Calculated properties

| Formula | Symmetry | Theory | Result |
|---|---|---|---|
| Sr3Ni3Ga4 | R3m, rhombohedral | r2SCAN | quadrupole coupling size (Ni) 6.06 MHz; highest NQR line (Ni) 3.37 MHz |
| RbMoF6 | Immm, orthorhombic | r2SCAN+U | other spins edge below the valence band top 2.99 eV; other spins edge above the conduction band bottom 0.53 eV |
| ZnCoCm2O6 | R-3, rhombohedral | r2SCAN+U | electrons per atom (filled shells, Zn 3d) 9.9; band centre from the valence band top (filled shells, Zn 3d) -4.89 eV; electrons per atom (filled shells, Co 3d) 6.9; band centre from the valence band top (filled shells, Co 3d) -3.59 eV; electrons per atom (filled shells, Cm 6d) 1.2; band centre from the valence band top (filled shells, Cm 6d) -3.09 eV |
| Zr6FeSe2 | P-62m, hexagonal | r2SCAN | formation energy -0.70 eV per atom |